Simulation summary

When rhombohedral In₂GaAlSe₆ (R3) is calculated with SevenNet-l3i5 (machine-learned potential), the conventional cell volume (hexagonal axes) is 726.5 Å³ and the number of atoms in the cell is 30.
When Sb2Te3 (Fdd2) is calculated with PBEsol (remark: doubtful: it relaxed to a cell whose proportions differ from the given one's by over 8%), the conventional cell volume is 1278 Å³ and the number of atoms in the cell is 40.
When hexagonal VNiGa (P6₃/mmc) is calculated with PET-OMat-S (machine-learned potential), the conventional cell volume (6 atoms) is 76.73 Å³ and the volume per atom is 12.79 Å³.
When In3Ga2As3Sb2 (R3m) is calculated with PBE, the conventional cell volume (hexagonal axes, 30 atoms) is 896.0 Å³.
We ran PBEsol on C3Si4Ge7 (R3m) and found that its conventional cell volume (hexagonal axes) is 719.8 Å³ and its number of atoms in the cell is 42.
We ran r2SCAN on cubic PdAu₇ (Fm3̄m) and found that its conventional cell volume (32 atoms) is 549.5 Å³.
When tetragonal PrFeSi (P4/nmm) is calculated with PBEsol, the conventional cell volume (Z = 2) is 112.4 Å³.
We ran PBEsol on orthorhombic CaNiAgSi₂ (F222) and found that its conventional cell volume is 334.0 Å³ and its number of formula units Z is 4.
When InAl5Se5S (Cm) is calculated with PET-OMAD-S+D3(BJ) (machine-learned potential), the conventional cell volume is 562.2 Å³, the number of formula units Z is 2 and the volume per atom is 23.42 Å³.
We ran r2SCAN on tetragonal MgMoCu₂ (P4/mmm) and found that its conventional cell volume is 56.25 Å³, its number of formula units Z is 1 and its volume per atom is 14.06 Å³.
When Al4BNSb4 (R3m) is calculated with PET-OMat-S (machine-learned potential), the conventional cell volume (hexagonal axes, 30 atoms) is 701.7 Å³.
We ran SCAN on trigonal PtPdNi₂Si₂ (P3m1) and found that its conventional cell volume is 78.44 Å³, its number of atoms in the cell is 6 and its volume per atom is 13.07 Å³.